Simulation summary

rock-salt VO (Fm-3m)
functional: PBEsol+U
cell volume V: 71.58 Å³
number of formula units Z: 4

Na₂RbPS₄ (I-42m, #121)
functional: PBEsol
unit cell volume: 406.3 Å³
number of atoms in the cell: 16

ZrTaTi2Si4 (Pmmm)
functional: PBEsol
volume of the unit cell (Z = 1): 122.8 Å³

HfPtSi (P-62m, #189)
functional: BLYP
cell volume V: 155.0 Å³
number of atoms in the cell: 9

BaHf₄O₉ (Pmmn, #59)
functional: CHGNet 0.3.0 (machine-learned potential)
unit cell volume (28 atoms): 424.0 Å³

CrFeCo₄Si₂ (P4/mmm, #123)
functional: r2SCAN
unit cell volume (Z = 1): 87.44 Å³
volume per atom: 10.93 Å³

AgInSe2 (R-3m)
functional: PET-MAD-S 1.6 (machine-learned potential)
cell volume (hexagonal axes): 269.4 Å³
number of formula units Z: 3

β-thorium disilicide
functional: r2SCAN
unit cell volume (3 atoms): 61.26 Å³

InBNAs (P-6m2, #187)
functional: PET-OMat-S+D3(BJ) (machine-learned potential)
volume of the unit cell (Z = 1): 74.09 Å³

K2GeF6 (Fm-3m)
functional: r2SCAN+D3(BJ)
unit-cell volume (Z = 4): 528.7 Å³
volume per atom: 14.68 Å³

PtAu (R-3m, #166)
functional: HISS
unit cell volume (hexagonal axes): 96.92 Å³
number of atoms in the cell: 6

YTaGe (P4/nmm, #129)
functional: PBEsol
cell volume V: 123.1 Å³
number of atoms in the cell: 6

RbMgBO₃ (P2₁3, #198)
functional: r2SCAN+rVV10
cell volume (Z = 4): 328.8 Å³

Co₂B (dicobalt boride) (I4/mcm, #140)
functional: SevenNet-l3i5 (machine-learned potential)
unit cell volume (12 atoms): 104.5 Å³

WMo₅ (P2/m, #10)
functional: MACE-MPA-0 (machine-learned potential)
cell volume V (6 atoms): 94.36 Å³

Sn₃N₄ (tin nitride) (P31c, #159)
functional: PET-MAD-S 1.6 (machine-learned potential)
unit cell volume: 475.6 Å³
number of atoms in the cell: 28

Bi2Sb4Se6Te3 (C2/m)
functional: PET-OMat-S+D3(BJ) (machine-learned potential)
volume of the unit cell: 863.2 Å³
number of formula units Z: 2

LiBiO₂ (P4mm, #99)
functional: PBE+D3(BJ)
cell volume V (4 atoms): 55.39 Å³

ZnIn₂GeAs₄ (I-42m, #121)
functional: r2SCAN+rVV10
unit cell volume (16 atoms): 402.1 Å³

Rh₂AuZn₃ (P4/mmm, #123)
functional: r2SCAN
unit cell volume: 84.06 Å³
number of formula units Z: 1

K₂HgO₂ (I4/mmm, #139)
functional: PBE
unit cell volume: 225.2 Å³
number of formula units Z: 2

CoTa₂O₆ (cobalt tantalate) (P4₂/mnm, #136)
functional: r2SCAN+U
unit cell volume (18 atoms): 206.6 Å³
volume per atom: 11.48 Å³

PbGe5 (P21)
functional: PBEsol
cell volume: 271.4 Å³
number of atoms in the cell: 12

LiLuMgN₂ (P3m1, #156)
functional: r2SCAN
unit cell volume: 113.9 Å³
number of atoms in the cell: 10
volume per atom: 11.39 Å³

LaInSeS (Pm)
functional: PBEsol
volume of the conventional unit cell (Z = 1): 98.00 Å³
volume per atom: 24.50 Å³

BaCu2Ge (C2/m)
functional: HSE06
volume of the unit cell (Z = 2): 180.2 Å³

Hg₃SbI₃ (Pm, #6)
functional: HSE06
conventional cell volume: 294.4 Å³
number of atoms in the cell: 7
volume per atom: 42.06 Å³

CaSn4 (R-3m)
functional: r2SCAN
unit-cell volume (hexagonal axes): 488.2 Å³
number of formula units Z: 3
volume per atom: 32.55 Å³

MnNi₂Zn₂ (P4/m, #83)
functional: r2SCAN
unit cell volume: 120.9 Å³
number of atoms in the cell: 10
volume per atom: 12.09 Å³

YIn₃AlN₅ (R3m, #160)
functional: SevenNet-0 (machine-learned potential)
volume of the conventional unit cell (hexagonal axes, Z = 3): 467.5 Å³
volume per atom: 15.58 Å³

Li₂Ba₃V₂O₇Cl₄ (C2/m, #12)
functional: r2SCAN
unit cell volume: 1341 Å³
number of atoms in the cell: 72
volume per atom: 18.62 Å³

Ag₂ZnSe₄ (I4₁/a, #88)
functional: PBEsol
unit-cell volume (28 atoms): 585.4 Å³